Simulation summary

When orthorhombic Co$_5$NiIr$_6$ in Immm is calculated with r2SCAN meta-GGA, the plasma frequency is 4.37 eV, the rms Fermi velocity is 3.49 ×10⁵ m/s, the resistivity times mean free path is 9.87 ×10⁻¹⁶ Ω m², the lowest plasma frequency is 3.89 eV, the highest plasma frequency is 4.79 eV and the resistivity times mean free path along best axis is 8.39 ×10⁻¹⁶ Ω m².
When La2Ni3Ga in Fmmm is calculated with r2SCAN meta-GGA, the plasma frequency is 3.05 eV, the rms Fermi velocity is 2.99 ×10⁵ m/s, the resistivity times mean free path is 17.4 ×10⁻¹⁶ Ω m², the lowest plasma frequency is 3.03 eV, the highest plasma frequency is 3.09 eV and the resistivity times mean free path along best axis is 16.1 ×10⁻¹⁶ Ω m².
When rhombohedral Ag$_6$ZnF$_{12}$ in R$\bar{3}$ is calculated with r2SCAN meta-GGA, the plasma frequency is 0.73 eV, the rms Fermi velocity is 0.91 ×10⁵ m/s, the resistivity times mean free path is 91.6 ×10⁻¹⁶ Ω m², the lowest plasma frequency is 0.64 eV, the highest plasma frequency is 0.87 eV and the resistivity times mean free path along best axis is 66.1 ×10⁻¹⁶ Ω m².
We ran r²SCAN+rVV10 on trigonal TiTa$_2$Se$_4$S$_2$ in P3m1 and found that its plasma frequency is 1.64 eV, its rms Fermi velocity is 2.45 ×10⁵ m/s, its resistivity times mean free path is 49.1 ×10⁻¹⁶ Ω m², its lowest plasma frequency is 0.82 eV, its highest plasma frequency is 1.92 eV and its resistivity times mean free path along best axis is 36.4 ×10⁻¹⁶ Ω m².
We ran r2SCAN meta-GGA on tetragonal Y$_2$CoAl$_8$ in P4/mmm and found that its plasma frequency is 4.50 eV, its rms Fermi velocity is 6.95 ×10⁵ m/s, its resistivity times mean free path is 17.7 ×10⁻¹⁶ Ω m², its lowest plasma frequency is 2.74 eV, its highest plasma frequency is 5.16 eV and its resistivity times mean free path along best axis is 13.8 ×10⁻¹⁶ Ω m².
We ran r2SCAN meta-GGA on tetragonal CrNi$_{14}$Ge in P4/mmm and found that its plasma frequency is 3.63 eV, its rms Fermi velocity is 2.29 ×10⁵ m/s, its resistivity times mean free path is 11.2 ×10⁻¹⁶ Ω m², its lowest plasma frequency is 3.08 eV, its highest plasma frequency is 3.88 eV and its resistivity times mean free path along best axis is 10.1 ×10⁻¹⁶ Ω m².
When monoclinic Y$_3$CTe$_2$ in C2/c is calculated with r²SCAN+rVV10, the plasma frequency is 2.90 eV, the rms Fermi velocity is 4.61 ×10⁵ m/s, the resistivity times mean free path is 28.3 ×10⁻¹⁶ Ω m², the lowest plasma frequency is 2.04 eV, the highest plasma frequency is 3.31 eV and the resistivity times mean free path along best axis is 22.1 ×10⁻¹⁶ Ω m².
When orthorhombic Nb$_{14}$WRh in Cmmm is calculated with r2SCAN meta-GGA, the plasma frequency is 5.81 eV, the rms Fermi velocity is 4.88 ×10⁵ m/s, the resistivity times mean free path is 7.60 ×10⁻¹⁶ Ω m², the lowest plasma frequency is 4.94 eV, the highest plasma frequency is 6.94 eV and the resistivity times mean free path along best axis is 5.35 ×10⁻¹⁶ Ω m².
When monoclinic Rb$_2$K$_3$TeO$_6$ in C2/m is calculated with r2SCAN meta-GGA, the plasma frequency is 0.58 eV, the rms Fermi velocity is 0.53 ×10⁵ m/s, the resistivity times mean free path is 81.5 ×10⁻¹⁶ Ω m², the lowest plasma frequency is 0.40 eV, the highest plasma frequency is 0.71 eV and the resistivity times mean free path along best axis is 57.5 ×10⁻¹⁶ Ω m².
We ran r2SCAN meta-GGA on rhombohedral Ti$_8$CN$_4$ in R$\bar{3}$m and found that its plasma frequency is 3.27 eV, its rms Fermi velocity is 3.04 ×10⁵ m/s, its resistivity times mean free path is 14.5 ×10⁻¹⁶ Ω m², its lowest plasma frequency is 2.85 eV, its highest plasma frequency is 3.46 eV and its resistivity times mean free path along best axis is 13.4 ×10⁻¹⁶ Ω m².
We ran r²SCAN+rVV10 on monoclinic AgBiAuTe$_3$ in P2$_1$/m and found that its plasma frequency is 3.32 eV, its rms Fermi velocity is 5.35 ×10⁵ m/s, its resistivity times mean free path is 26.0 ×10⁻¹⁶ Ω m², its lowest plasma frequency is 2.70 eV, its highest plasma frequency is 3.71 eV and its resistivity times mean free path along best axis is 21.7 ×10⁻¹⁶ Ω m².
We ran r2SCAN meta-GGA on orthorhombic La$_2$CuAg in Pmn2$_1$ and found that its plasma frequency is 2.27 eV, its rms Fermi velocity is 3.28 ×10⁵ m/s, its resistivity times mean free path is 34.7 ×10⁻¹⁶ Ω m², its lowest plasma frequency is 1.85 eV, its highest plasma frequency is 2.74 eV and its resistivity times mean free path along best axis is 26.3 ×10⁻¹⁶ Ω m².
When tetragonal Pt$_2$SbS$_4$ in I4$_1$/a is calculated with r2SCAN meta-GGA, the plasma frequency is 1.72 eV, the rms Fermi velocity is 2.56 ×10⁵ m/s, the resistivity times mean free path is 46.2 ×10⁻¹⁶ Ω m², the lowest plasma frequency is 0.90 eV, the highest plasma frequency is 2.01 eV and the resistivity times mean free path along best axis is 35.5 ×10⁻¹⁶ Ω m².
When tetragonal ZrTiCo$_2$ in P4/mmm is calculated with r2SCAN meta-GGA, the plasma frequency is 4.47 eV, the rms Fermi velocity is 4.53 ×10⁵ m/s, the resistivity times mean free path is 11.8 ×10⁻¹⁶ Ω m², the lowest plasma frequency is 4.07 eV, the highest plasma frequency is 4.65 eV and the resistivity times mean free path along best axis is 10.8 ×10⁻¹⁶ Ω m².
When monoclinic HfTaPt$_4$ in C2/m is calculated with r2SCAN meta-GGA, the plasma frequency is 4.71 eV, the rms Fermi velocity is 7.34 ×10⁵ m/s, the resistivity times mean free path is 16.9 ×10⁻¹⁶ Ω m², the lowest plasma frequency is 3.92 eV, the highest plasma frequency is 5.07 eV and the resistivity times mean free path along best axis is 14.3 ×10⁻¹⁶ Ω m².
When tetragonal Sr$_2$AgZn$_7$ in P$\bar{4}$m2 is calculated with r2SCAN meta-GGA, the plasma frequency is 5.31 eV, the rms Fermi velocity is 6.62 ×10⁵ m/s, the resistivity times mean free path is 12.5 ×10⁻¹⁶ Ω m², the lowest plasma frequency is 4.41 eV, the highest plasma frequency is 5.71 eV and the resistivity times mean free path along best axis is 10.4 ×10⁻¹⁶ Ω m².
We ran r2SCAN meta-GGA on FeNiPd4 in Cmmm and found that its plasma frequency is 5.70 eV, its rms Fermi velocity is 5.31 ×10⁵ m/s, its resistivity times mean free path is 10.3 ×10⁻¹⁶ Ω m², its lowest plasma frequency is 5.27 eV, its highest plasma frequency is 6.07 eV and its resistivity times mean free path along best axis is 8.67 ×10⁻¹⁶ Ω m².
When monoclinic La$_2$PdCu$_2$ in C2/m is calculated with r2SCAN meta-GGA, the plasma frequency is 2.84 eV, the rms Fermi velocity is 3.47 ×10⁵ m/s, the resistivity times mean free path is 22.7 ×10⁻¹⁶ Ω m², the lowest plasma frequency is 2.44 eV, the highest plasma frequency is 3.31 eV and the resistivity times mean free path along best axis is 17.0 ×10⁻¹⁶ Ω m².
We ran r2SCAN meta-GGA on orthorhombic Sr$_3$Cu$_4$Si$_4$ in Immm and found that its plasma frequency is 3.89 eV, its rms Fermi velocity is 5.25 ×10⁵ m/s, its resistivity times mean free path is 17.7 ×10⁻¹⁶ Ω m², its lowest plasma frequency is 3.14 eV, its highest plasma frequency is 4.51 eV and its resistivity times mean free path along best axis is 13.9 ×10⁻¹⁶ Ω m².
We ran r2SCAN meta-GGA on eta-carbide-type W$_3$Co$_3$N and found that its plasma frequency is 1.77 eV, its rms Fermi velocity is 1.57 ×10⁵ m/s, its resistivity times mean free path is 26.6 ×10⁻¹⁶ Ω m² and its spin polarisation of current is -3 %.
When orthorhombic Ta$_{14}$NbSn in Cmmm is calculated with r2SCAN meta-GGA, the plasma frequency is 4.49 eV, the rms Fermi velocity is 3.53 ×10⁵ m/s, the resistivity times mean free path is 9.48 ×10⁻¹⁶ Ω m², the lowest plasma frequency is 3.56 eV, the highest plasma frequency is 5.61 eV and the resistivity times mean free path along best axis is 6.11 ×10⁻¹⁶ Ω m².
When Sm2AlGe6 in C2/m is calculated with r2SCAN meta-GGA, the plasma frequency is 3.11 eV, the rms Fermi velocity is 5.73 ×10⁵ m/s, the resistivity times mean free path is 32.4 ×10⁻¹⁶ Ω m², the lowest plasma frequency is 2.04 eV, the highest plasma frequency is 3.66 eV and the resistivity times mean free path along best axis is 24.2 ×10⁻¹⁶ Ω m².
When tetragonal FeRuS$_2$ in P$\bar{4}$m2 is calculated with r²SCAN+rVV10, the plasma frequency is 0.90 eV, the rms Fermi velocity is 3.16 ×10⁵ m/s, the resistivity times mean free path is 199 ×10⁻¹⁶ Ω m², the lowest plasma frequency is 0.32 eV, the highest plasma frequency is 1.08 eV and the resistivity times mean free path along best axis is 138 ×10⁻¹⁶ Ω m².
When tetragonal FeRh$_{12}$Pt$_3$ in P4/mmm is calculated with r2SCAN meta-GGA, the plasma frequency is 5.57 eV, the rms Fermi velocity is 3.52 ×10⁵ m/s, the resistivity times mean free path is 6.19 ×10⁻¹⁶ Ω m², the lowest plasma frequency is 4.71 eV, the highest plasma frequency is 5.95 eV and the resistivity times mean free path along best axis is 5.57 ×10⁻¹⁶ Ω m².